Calculated properties

formula	symmetry	system	method	remark	result
orthorhombic MgTi4N5	Immm	-	PET-MAD-S 1.6 (machine-learned potential)	-	bulk modulus 249 GPa
rhombohedral Ti3Fe8Sn	R3m	-	r2SCAN	-	nearest neighbours (Fe–Fe) 2.41 Å; nearest neighbours (Ti–Fe) 2.81 Å; nearest neighbours (Fe–Sn) 2.85 Å
Cu3Au(111) on ZnO(10−10) (wurtzite structure)	-	-	r2SCAN+rVV10	this method failed a lab check: a work of adhesion's change between two substrates	work of separation 1.49 J/m²; work of adhesion (at most twice the metal's surface energy) 1.49 J/m²; contact angle 95.0 degrees
monoclinic HgNiCl5	C2/c	-	r2SCAN+U+rVV10 shifted to the HSE06 gap	-	calculated onset above band gap 0.08 eV; onset of direct absorption at 10 per μm 1.76 eV; direct absorption at 589 nm 10 per μm; efficiency of an ideal solar cell 0.5 μm thick by direct absorption 31.1 %
tetragonal MnFe5Al4	P4/mmm	-	optB86b-vdW+SOC	-	density of states within about 0.2 eV of the Fermi level 1.098 states/eV per atom; largest spin moment on one atom 1.775 μB; largest orbital moment on one atom, in size 0.039 μB
trigonal Zr3TiIn2C2	P3m1	-	PBEsol	-	elastic constant C33 237.0 GPa; elastic constant C44 81.95 GPa; Poisson's ratio (Hill average) 0.214; longitudinal speed of sound in a polycrystal 6.009 km/s; transverse speed of sound in a polycrystal 3.625 km/s; elastic Debye temperature 462.9 K
orthorhombic CrTa4Se4	Pbam	-	r2SCAN+rVV10	-	mean Bader basin volume (Cr) 12.2 Å³; mean Bader basin volume (Ta) 15.3 Å³; mean Bader basin volume (Se) 31.7 Å³
monoclinic MnCo3P4	Pm	-	r2SCAN	-	plasma frequency 2.79 eV; rms Fermi velocity 4.28 ×10⁵ m/s; resistivity times mean free path 29.7 ×10⁻¹⁶ Ω m²; lowest plasma frequency 2.33 eV; highest plasma frequency 3.49 eV; resistivity times mean free path along best axis 18.4 ×10⁻¹⁶ Ω m²
triclinic sodium tribromide	P-1	-	PBEsol	doubtful: it relaxed to a cell whose proportions differ from the given one's by over 8%	volume 33.0 Å³ per atom
monoclinic Ag5SbTe6	C2/m	-	r2SCAN+rVV10	-	electrons per atom (filled shells, Ag 4d) 9.8; band centre from the Fermi level (filled shells, Ag 4d) -4.48 eV; electrons per atom (filled shells, Sb 5s) 1.8; band centre from the Fermi level (filled shells, Sb 5s) -9.25 eV; electrons per atom (filled shells, Sb 5p) 2.8; electrons per atom (filled shells, Te 5s) 1.9
amorphous Si53Mg39B8 oxynitride with 27% N	-	-	r2SCAN+rVV10	a learned potential made the glass	harmonic heat capacity (500 K) 1.03 J/(g K); harmonic heat capacity (600 K) 1.09 J/(g K)
CuSnCl3	Pm	-	WC	doubtful: it includes the strain energy of another functional's geometry	formation energy -0.77 eV per atom
rhombohedral MgCdZn5O7	R3m	-	PBEsol	-	lowest optical phonon at the zone centre (negative if imaginary) 31.21 cm⁻¹
1T-ZrS2	P-3m1	Nd on Zr's site, in the growth that favours it most	r2SCAN+rVV10 with HSE06 band edges	further charges may be stable	formation energy with Fermi level at valence band top (charge +2) 1.58 eV; formation energy with Fermi level at valence band top (charge +1) 2.12 eV; formation energy with Fermi level at valence band top (charge -1) 2.63 eV
cubic lithium aluminum nitride	Ia-3	interstitial nitrogen (N_i), in the growth that favours it most	r2SCAN with HSE06 band edges	-	formation energy with Fermi level at valence band top (charge -3) 16.09 eV
orthorhombic Ag3Ga2Al	Pmmn	-	r2SCAN	-	mean Bader basin volume (Ag) 18.4 Å³; mean Bader basin volume (Ga) 16.5 Å³; mean Bader basin volume (Al) 12.1 Å³